At the r2SCAN+rVV10 level, CuTaS$_{3}$ (space group Pnma) shows a magnetization M of 0.0 μB per atom.

According to r²SCAN, Y$_{2}$VZnN (space group P4/mmm) has a magnetization M of 0.5 μB per atom.